With MACE-MPA-0 (machine-learned potential), we obtain for trigonal PbGe in P3m1 a cell volume V of 258.7 Å³ and a number of formula units Z of 4.
With SevenNet-0 (machine-learned potential), we obtain for hexagonal VZr2C in P63/mmc a cell volume V (Z = 2) of 140.7 Å³ and a volume per atom of 17.59 Å³.
Calculations on Ba2AgBi in Fm-3m with HSEsol yield a cell volume V of 575.2 Å³ and a number of atoms in the cell of 16.
Calculations on orthorhombic Ti2HfN in Cmmm with GGA-PBEsol yield a cell volume V (Z = 2) of 115.5 Å³.